Compound & Symmetry & Case & Theory & Remark & Result \\
\hline
Cmc21 Si2N2O(100) on P42/mnm SnO2(100), fit 3 & - & - & r²SCAN+rVV10 & - & shortest distance across 1.68 Å \\
CoMnZn2 & I4/mmm & - & r2SCAN & - & density 7.95 g/cm³; energy above competing phases -8 meV/atom; cohesive energy 2.86 eV/atom; states at Fermi level 0.28 per eV per atom \\
Ca2O4Sn & Imma & N substitutional on O, Wyckoff position 8h (0, 0.04, 0.25), at the chemical potential limit most favourable to the defect & r²SCAN with HSE06 band edges & - & formation energy with Fermi level in mid gap 2.92 eV \\
Cd2PSb3Sn2 & C2 & free holes & r²SCAN + spin-orbit coupling & The undoped crystal's own electrons and holes change the coefficient by 10 μV/K or more up to 10¹⁸ per cm³ at 300 K, up to 10¹⁹ at 600 K and up to 10²⁰ at 900 K, and the second set's often at heavier doping and lower temperature too. Those values, of which some even have their sign reversed, hang on the gap, and on giving electrons and holes the same relaxation time. r2SCAN usually makes a gap too narrow. HSE06 gives these bands a gap of 0.26 eV & Seebeck coefficient at 300 K (doping 1e+20 per cm³) 84 μV/K; Seebeck coefficient at 300 K (doping 1e+21 per cm³) 31 μV/K \\
Ge3PdSc4 & Pmm2 & - & r2SCAN & - & mean Bader basin volume (Sc) 11.8 Å³; mean Bader basin volume (Pd) 27.4 Å³; mean Bader basin volume (Ge) 26.3 Å³ \\
Ba2LaTi3O9 & Cmmm & - & r²SCAN+U & - & elastic constant (C44) 109 GPa; elastic constant (C55) 109 GPa; elastic constant (C66) 96.2 GPa \\
Au3CuTe2 & R-3m & - & r²SCAN+rVV10 & - & distance to the next valence band 0.00 eV \\
hexagonal GaN & - & K substitutional on Ga & DD-RSH-CAM & - & transition level above valence band (+1/0) 1.35 eV; transition level below conduction band (+1/0) 2.28 eV; transition level above valence band (0/-1) 1.73 eV; transition level below conduction band (0/-1) 1.90 eV; transition level above valence band (-1/-2) 2.13 eV; transition level below conduction band (-1/-2) 1.50 eV \\